Simulation summary

At the r²SCAN level, the (110) surface of LaAl3O6 (C2/c) (ending in O over LaAlO2) shows a filled surface states above valence top of 1.12 eV and a tensile surface stress averaged over directions of 0.6 N/m.
At the r²SCAN level, monoclinic Ca2LuRuO6(10-1) (#14) (top layer O, then O, O and Ca) shows a filled surface states above valence top of 0.10 eV and a tensile surface stress averaged over directions of 1.9 N/m.
According to r²SCAN+U, monoclinic KCrV2O7(11-2) (#13) (top layer half a layer of O, then half a layer of O and O) has a filled surface states above valence top of 0.37 eV and a tensile surface stress averaged over directions of 0.6 N/m.
At the r²SCAN level, triclinic LiMgInMo3O12(01-1) (#2) (top layer 3 O, then 2 O and LiMgInO) shows a filled surface states above valence top of 0.13 eV and a tensile surface stress averaged over directions of 0.9 N/m.
According to r²SCAN, rhombohedral Sr6CaZr(BO3)6(11-20) (#148) (top layer O, then half a layer of Sr and Sr) has a filled surface states above valence top of 0.42 eV and a tensile surface stress averaged over directions of 0.4 N/m.
According to r²SCAN, beta-Rb2C2O4(010) (top layer RbO, then C) has a filled surface states above valence top of 0.23 eV and a tensile surface stress averaged over directions of 0.3 N/m.
At the r²SCAN+U level, monoclinic Sr2Co(BO3)2(20-1) (#12) (top layer O, then B) shows a filled surface states above valence top of 0.28 eV and a tensile surface stress averaged over directions of 2.1 N/m.
According to r²SCAN, orthorhombic Ag(AsF6)F(001) (#62) (top layer 2 F, then F, As (out of AsF2), F, 2 F (out of AsF2) and F) (remark: The electron affinity lies outside the usual range, so it may be wrong) has a filled surface states above valence top of 0.34 eV and a tensile surface stress averaged over directions of 0.1 N/m.
According to r²SCAN, monoclinic LiNb3O8(10-1) (#14) (top layer 4 O, then Nb) has a filled surface states above valence top of 0.93 eV and a tensile surface stress averaged over directions of -0.4 N/m.
According to r²SCAN, alpha-GdB3O6(10-1) (top layer 2 O, then B) has a filled surface states above valence top of 0.27 eV, an empty surface states below conduction bottom of 0.27 eV and a tensile surface stress averaged over directions of 2.1 N/m.
According to r²SCAN+rVV10, a (100)-oriented surface of InOF-1 (C16H8In2O10) (top layer H (out of In2H), then half a layer of H2O4, 2 O, 2 In (out of In2H) and 2 C) has a filled surface states above valence top of 0.31 eV, an empty surface states below conduction bottom of 0.30 eV and a tensile surface stress averaged over directions of 0.2 N/m.